Computed values

At the r2SCAN+rVV10 level, AuAsSe [Pca2₁] shows an isochoric specific heat at 298 K of 0.203 J/(g K).

According to r2SCAN, ZrF₄ [P1̄] has an isochoric specific heat at 298 K of 0.611 J/(g K).

At the r2SCAN level, matlockite-type SrBrF [P4/nmm] shows an isochoric specific heat at 298 K of 0.379 J/(g K).

At the r2SCAN level, Ca5MnP4 [Cm] shows an isochoric specific heat at 298 K of 0.608 J/(g K).

According to r2SCAN+rVV10, AlZnSbTe [R3m] has an isochoric specific heat at 298 K of 0.273 J/(g K).

According to r2SCAN+U, NiSrP₂O₇ [P2₁/c] has an isochoric specific heat at 298 K of 0.567 J/(g K).

According to r2SCAN, YCuW2O8 [P2/c] has an isochoric specific heat at 298 K of 0.349 J/(g K).

At the r2SCAN+rVV10 level, ThSe2 [Pnma] shows an isochoric specific heat at 298 K of 0.185 J/(g K).

According to r2SCAN, CaZrB₂O₆ [R3̄] has an isochoric specific heat at 298 K of 0.643 J/(g K).

At the r2SCAN level, La6CrGe2S14 [P1] shows an isochoric specific heat at 298 K of 0.356 J/(g K).

According to r2SCAN, BaCaTi2O6 [Amm2] has an isochoric specific heat at 298 K of 0.531 J/(g K).

At the r2SCAN+rVV10 level, Ca₂PI [R3̄m] shows an isochoric specific heat at 298 K of 0.394 J/(g K).

At the r2SCAN level, BaSb2B2O7 [R32] shows an isochoric specific heat at 298 K of 0.389 J/(g K).

According to r2SCAN, Ba2TaN3 [C2/c] has an isochoric specific heat at 298 K of 0.249 J/(g K).

At the r2SCAN level, LaRhB₂O₆ [R3̄] shows an isochoric specific heat at 298 K of 0.441 J/(g K).

At the r2SCAN level, rhombohedral DyOF shows an isochoric specific heat at 298 K of 0.314 J/(g K).